First-principles data

Crystal; Symmetry; Method; Result
ZrTiAs2; P-3m1; r²SCAN; "cell volume 151.9 Å³; number of formula units Z 2"
SC16 gallium arsenide; -; bond-order (force field); cell volume (16 atoms) 333.6 Å³